{"compound": "β-AlGaO3/β-(AlxGa1−x)2O3 (x = 0.75), pseudomorphic on β-AlGaO3(010)", "method": "a dielectric-dependent hybrid+SOC", "remark": "this method failed a lab check: barrier for holes", "hole barrier from β-AlGaO3 into β-Al1.5Ga0.5O3 [eV]": 0.115}
{"compound": "rhombohedral Bi", "space_group": "R-3m, #166", "system": "+2% isotropic strain within the (10-10) plane", "method": "rev-vdW-DF2", "N(E) within ~0.2 eV of E_F [states/eV per atom]": 0.131}